Computed values

Q: What does Stillinger-Weber (force field) give for Hg5S4Te (P3m1, no. 156)?
A: The volume of the unit cell is 531.1 Å³, the number of atoms in the cell is 20 and the volume per atom is 26.55 Å³.

Task: estimate the RPBE result for WMo (Cmmm, no. 65).
Answer: unit-cell volume 64.59 Å³ and number of atoms in the cell 4

Task: estimate the r2SCAN+rVV10 result for MgYCu2Ga2 (P-3m1, no. 164).
Answer: volume of the unit cell (6 atoms) 103.0 Å³

Q: What does r²SCAN give for Ba2PtAuZn (P2_1/m, no. 11)?
A: The unit cell volume (10 atoms) is 295.3 Å³ and the volume per atom is 29.53 Å³.

Task: estimate the HSE06 result for Ga4NAs3 (Cm, no. 8).
Answer: unit cell volume 312.8 Å³ and number of atoms in the cell 16

Q: What does PET-OMat-S+D3(BJ) (machine-learned potential) give for CsK3H4 (I4/mmm, no. 139)?
A: The volume of the unit cell is 393.8 Å³ and the number of formula units Z is 2.

Q: What does PBEsol give for Mg2ZnO3 (P6_3mc, no. 186)?
A: The volume of the conventional unit cell is 142.3 Å³ and the number of atoms in the cell is 12.

Q: What does PET-OMat-S (machine-learned potential) give for SiGe (I2_13, no. 199)?
A: The cell volume V is 318.9 Å³ and the number of atoms in the cell is 16.

Task: estimate the r2SCAN+U result for Fe3O4 (triiron tetraoxide) (Cmc2_1, no. 36).
Answer: unit cell volume (28 atoms) 277.2 Å³ and volume per atom 9.900 Å³

Q: What does PET-OMat-S (machine-learned potential) give for CaMgAgAu (Cm, no. 8)?
A: The conventional cell volume is 180.5 Å³, the number of formula units Z is 2 and the volume per atom is 22.56 Å³.

Q: What does rSCAN give for Sc2TeS (P4/mmm, no. 123)?
A: The volume of the unit cell is 87.60 Å³, the number of atoms in the cell is 4 and the volume per atom is 21.90 Å³.

Q: What does r²SCAN give for Rb3PdO2 (Pnnm, no. 58)?
A: The unit cell volume (12 atoms) is 303.4 Å³ and the volume per atom is 25.28 Å³.

Q: What does PBEsol give for LiSc2Ni (P4/mmm, no. 123)?
A: The unit cell volume (4 atoms) is 73.19 Å³.

Task: estimate the r²SCAN result for ZrNiGe (Pnma, no. 62).
Answer: unit cell volume 186.5 Å³ and number of atoms in the cell 12

Q: What does PET-OMat-S (machine-learned potential) give for alpha-Ga2O3 (R-3c)?
A: The unit-cell volume (hexagonal axes, 30 atoms) is 302.9 Å³ and the volume per atom is 10.10 Å³.

Q: What does HISS give for YRh2NiB (P4/mmm)?
A: The volume of the conventional unit cell is 68.11 Å³ and the number of formula units Z is 1.

Q: What does r2SCAN-L give for ZrI3 (Pmmn)?
A: The cell volume V is 661.6 Å³, the number of atoms in the cell is 16 and the volume per atom is 41.35 Å³.

Q: What does r²SCAN give for Ta4Rh9Pt7 (P4/mmm)?
A: The cell volume (40 atoms) is 592.8 Å³ and the volume per atom is 14.82 Å³.

Q: What does PBE+U give for BaV2O5(SeO3) (Pnma, no. 62)?
A: The conventional cell volume is 717.1 Å³, the number of formula units Z is 4 and the volume per atom is 14.94 Å³.

Task: estimate the PBE result for CuCo3 (R-3m, no. 166).
Answer: unit cell volume (hexagonal axes, 12 atoms) 133.7 Å³

Q: What does HSE06 give for Sr3CaCl4F4 (P4mm)?
A: The unit cell volume is 232.2 Å³ and the number of atoms in the cell is 12.

Task: estimate the PBE result for CaAgSb (Pnma).
Answer: unit cell volume (12 atoms) 304.1 Å³ and volume per atom 25.34 Å³

Q: What does r2SCAN+U give for M'-LuTaO4 (P2/c)?
A: The unit cell volume is 142.7 Å³, the number of atoms in the cell is 12 and the volume per atom is 11.89 Å³.

Task: estimate the r2SCAN+rVV10 result for InGaTe2 (P63mc).
Answer: unit cell volume 264.5 Å³ and number of formula units Z 2

Q: What does PBEsol give for Sc3Pd2In3 (P-62m)?
A: The unit-cell volume is 158.1 Å³, the number of atoms in the cell is 8 and the volume per atom is 19.76 Å³.

Task: estimate the r2SCAN+rVV10 result for LiZnSiPN4 (I-4, no. 82).
Answer: volume of the conventional unit cell (16 atoms) 154.7 Å³

Q: What does PBEsol give for InAl3N3As (P3m1, no. 156)?
A: The unit cell volume is 113.7 Å³ and the number of atoms in the cell is 8.

Q: What does MACE-MPA-0 (machine-learned potential) give for Fe (Im-3m)?
A: The cell volume (2 atoms) is 23.80 Å³.

Task: estimate the r²SCAN result for CsPrCr2O8 (P-3m1, no. 164).
Answer: unit cell volume (12 atoms) 251.4 Å³

Task: estimate the rVV10 result for MnFeO2 (P4/mmm, no. 123).
Answer: cell volume 46.61 Å³, number of formula units Z 1 and volume per atom 11.65 Å³

Task: estimate the rev-vdW-DF2 result for Sr2PtRh3 (R-3m, no. 166).
Answer: cell volume (hexagonal axes, Z = 3) 344.1 Å³

Task: estimate the r2SCAN+SOC result for zinc-blende tin monocarbide.
Answer: cell volume 129.5 Å³ and number of formula units Z 4